First-principles data

The (021) surface of Hg5Pb [Pmmn] was studied in r2SCAN+rVV10, where its surface formation energy equals 0.49 J/m2. rhombohedral Y2Co3Si(01-15) [R-3m, #166] (spin-unpolarized) was studied in PBEsol, where its surface formation energy equals 1.66 J/m2. Within r2SCAN+rVV10, monoclinic Sc5ZrN4(100) [C2/m, #12] is found to have a surface formation energy of 1.41 J/m2. fcc calcium metal(110) [Fm-3m, #225] was studied in r2SCAN, where its surface formation energy equals 0.59 J/m2. Within r2SCAN+rVV10, the (111) surface of (CO2)(TeF6) [Cmmm] is found to have a surface formation energy of 0.10 J/m2. The (110) surface of A15 V3Ge [Pm-3n] (ending in half a plane of Ge over V) was studied in r2SCAN, where its surface formation energy equals 2.37 J/m2. Within r2SCAN+rVV10, tetragonal GaSb2Te(111) [P4/mmm, #123] is found to have a surface formation energy of 0.45 J/m2. cubic NaNdPt4(100) [F-43m, #216] was studied in r2SCAN+rVV10, where its surface formation energy equals 1.67 J/m2. Within r2SCAN, cubic Ac3GeN(211) [Pm-3m, #221] (remark: perhaps lowered by a distortion) is found to have a surface formation energy of 0.56 J/m2. monoclinic Na7EuBe8SiO4(AsO4)7(011) [C2, #5] was studied in r2SCAN, where its surface formation energy equals 0.74 J/m2. hexagonal InAl2N3(10-10) [P6_3mc, #186] was studied in r2SCAN, where its surface formation energy equals 1.60 J/m2. Within r2SCAN, β-bismuth orthoarsenate(110) (terminated by 2 O, with BiAs beneath) is found to have a surface formation energy of 0.90 J/m2. Within PET-OMat-S (machine-learned potential), trigonal PdPtSb2(10-10) [P-3m1, #164] (3.6 Å thick) is found to have a surface formation energy of 0.58 J/m2. trigonal Sc3Mg2Os(01-11) [P-3m1, #164] was studied in r2SCAN, where its surface formation energy equals 1.17 J/m2. Within r2SCAN, a (310)-oriented surface of tetragonal Cs3Ta(O2)4 (cesium tetraperoxotantalate(V)) [I-42m, #121] is found to have a surface formation energy of 0.32 J/m2. Within r2SCAN, tetragonal Zr3P(411) [P4_2/n, #86] is found to have a surface formation energy of 1.85 J/m2. Within r2SCAN, tetragonal GdPd2Ag(211) [P4/mmm, #123] is found to have a surface formation energy of 1.25 J/m2. triclinic Ga9As8N(001) [P1, #1] was studied in r2SCAN+rVV10, where its surface formation energy equals 1.02 J/m2. Within r2SCAN, the (51-1) surface of PtIn [C2/m] (ending in PtIn2 over Pt) is found to have a surface formation energy of 1.11 J/m2. Within r2SCAN, the (10-10) surface of V3Cr3Ge2 [R32] (3.8 Å film) is found to have a surface formation energy of 2.53 J/m2. orthorhombic lanthanum indium oxide(120) was studied in r2SCAN, where its surface formation energy equals 1.31 J/m2. cubic Sc6Rh8Ir8Ge7(311) [Fm-3m, #225] was studied in r2SCAN, where its surface formation energy equals 1.87 J/m2. Within PBEsol, A15 Mo3Ir(321) is found to have a surface formation energy of 3.19 J/m2. Within r2SCAN, the (01-15) surface of LaGdAl2O6 [R32] is found to have a surface formation energy of 1.65 J/m2. Within r2SCAN, the (110) surface of Ca2HfS4 [Cmmm] (ending in half a plane of Ca over S) is found to have a surface formation energy of 0.67 J/m2. Within r2SCAN+U+rVV10, monoclinic C4H6Mn2O6(010) [P2_1/c, #14] (H2O-terminated, with O beneath) is found to have a surface formation energy of 0.47 J/m2. Within r2SCAN, delta-dinickel silicide(013) (spin-unpolarized) is found to have a surface formation energy of 1.92 J/m2. Within r2SCAN, tetragonal TaMn2Fe6(211) [I4_1/amd, #141] is found to have a surface formation energy of 2.44 J/m2. orthorhombic AgTaO(SeO3)2(100) [Cmcm, #63] (Se-terminated, with O beneath) was studied in r2SCAN+rVV10, where its surface formation energy equals 0.32 J/m2. Within r2SCAN+U, the (001) surface of Mn3(BO3)2 [Pnnm] (ending in Mn over 2 O) is found to have a surface formation energy of 0.99 J/m2. The (110) surface of Ga3Al5Ge6SiAs9 [Cm] was studied in r2SCAN, where its surface formation energy equals 0.78 J/m2. Within r2SCAN, triclinic Ba2CaReO6(100) [P-1, #2] (terminated by half a layer of Ca, with BaO2 beneath) is found to have a surface formation energy of 1.09 J/m2.